Computed values

We ran GGA-PBEsol on TaCr2 (Fd-3m, No. 227) and found that its cell volume V is 323.1 Å³, its number of atoms in the cell is 24 and its volume per atom is 13.46 Å³. We ran HSE on Ni2Cu2Zn3Sn (I-42d, No. 122) and found that its cell volume V (Z = 4) is 426.2 Å³. We ran GFN1-xTB (tight binding) on Pb3HgSeTe3 (Amm2, No. 38) (remark: doubtful: it relaxed to a cell whose proportions differ from the given one's by over 8%) and found that its cell volume V (16 atoms) is 455.3 Å³. When Pb6CdSe7 (I4/mmm, No. 139) is calculated with GFN1-xTB (tight binding), the cell volume V is 730.0 Å³ and the number of atoms in the cell is 28.